DFT results

Compound, Symmetry, Method, Result
Al4SbAs3, "P-43m, no. 215", revTPSS, unit cell volume 196.2 Å³; number of formula units Z 1; volume per atom 24.52 Å³
ordered MnSi0.5Ge0.5, "P21, no. 4", SevenNet-0 (machine-learned potential), unit cell volume 99.14 Å³; number of atoms in the cell 8
MnF2, Fm-3m, HSE06+D3, unit-cell volume (12 atoms) 136.2 Å³; volume per atom 11.35 Å³
NaLi2Np2O7, "I4/mmm, no. 139", r2SCAN, volume of the conventional unit cell (Z = 2) 318.0 Å³
C20H20CdN2O8, "P-1, no. 2", r2SCAN+rVV10, unit cell volume 466.7 Å³; number of atoms in the cell 51
Cu2HgHfS3Se, "Cm, no. 8", vdW-DF2, cell volume V 395.1 Å³; number of formula units Z 2; volume per atom 24.69 Å³
Li2NiMo3N6, "P6322, no. 182", r2SCAN, cell volume 222.7 Å³; number of atoms in the cell 24
TbGa3, P63/mmc, r2SCAN, unit cell volume 153.3 Å³; number of formula units Z 2
NaAgC2N2, "R-3m, no. 166", GAM, "volume of the conventional unit cell (hexagonal axes, 18 atoms) 346.3 Å³"
Hf2MoPd, "Fm-3m, no. 225", r2SCAN, cell volume (16 atoms) 285.5 Å³; volume per atom 17.84 Å³
RbK4AuSb2, "R-3m, no. 166", HSE06, volume of the conventional unit cell (hexagonal axes) 911.7 Å³; number of formula units Z 3; volume per atom 37.99 Å³
chalcopyrite copper gallium disulfide, -, HSE06, unit cell volume 303.2 Å³; number of atoms in the cell 16
CaHfN2, "P63/mmc, no. 194", r2SCAN, cell volume V (Z = 2) 103.9 Å³; volume per atom 12.99 Å³
ordered Zn0.5Cd0.5Te, "P-4m2, no. 115", r2SCAN, unit cell volume (4 atoms) 127.1 Å³
antiperovskite Sc3InN, "Pm-3m, no. 221", PET-OMAD-S (machine-learned potential), unit cell volume (5 atoms) 86.04 Å³
LiFeBO3, "Cc, no. 9", PBE+U, unit-cell volume (Z = 8) 486.2 Å³